Computed values

Formula  Space group  Functional  Reflectance (450 nm) [%]  Reflectance (550 nm) [%]  Reflectance (633 nm) [%]  Reflectance (650 nm) [%]
SrMgPt4  F-43m  r2SCAN  55  55  60  61